First-principles data

B₅AlN₄As₂ in R3 (with the lattice vectors of B₅AlN₄P₂) was studied in DFT (PBEsol), where its median optical transition energy equals 6.691 eV. The (121) surface of Zn₄Ni in I4/m (terminated by Zn4Ni over Zn4Ni) was studied in r2SCAN meta-GGA, where its out-of-plane displacement of outer zinc atoms (positive away from the slab centre) equals 0.15 Å and its out-of-plane displacement of outer nickel atoms (positive away from the slab centre) equals -0.16 Å. Au₂Pd₅Fe₂ in C2/m was studied in r2SCAN meta-GGA, where its electric field gradient (EFG) Vzz at iron nuclei equals 0.79 ×10²¹ V/m² and its ηQ(Fe) equals 0.44. Within DFT (PBEsol), ordered Sc₀.₅Al₀.₅N in P4/nmm (at 3 GPa) (remark: without LO-TO splitting) is found to have a top zone-centre optical mode of 781 cm⁻¹. Within r2SCAN meta-GGA, GaInScN₃ in P3m1 (at 3 GPa) is found to have a volume per atom of 11.0 Å3/atom. Within r2SCAN+rVV10 shifted to the HSE06 gap, KRb₂At₃ in P-3m1 is found to have an energy at which direct absorption first reaches 1 per micrometre of 3.95 eV, a theoretical energy difference ΔE (absorption onset minus band gap) of 0.02 eV, an energy at which direct absorption first reaches 10 per micrometre of 4.80 eV, a linear absorption coefficient (direct transitions, 589 nm) of 0.00 per μm and an ideal PCE at 0.5 μm absorber thickness (direct transitions only) of 0.0 %. Zn₁₇Lu₂ in R-3m was studied in r2SCAN meta-GGA, where its imaginary dielectric function ε2 (interband only) at 0.5 eV equals 103, its imaginary dielectric function ε2 (interband only) at 0.75 eV equals 74, its imaginary dielectric function ε2 (interband only) at 1 eV equals 44, its imaginary dielectric function ε2 (interband only) at 1.25 eV equals 30, its imaginary dielectric function ε2 (interband only) at 1.5 eV equals 30 and its imaginary dielectric function ε2 (interband only) at 2 eV equals 28. Sn₂ZrS₆ in R-3 (with the lattice vectors of ZrSn₂Se₆) was studied in HSE06+D3(BJ), where its theoretical minimum direct band gap equals 1.607 eV.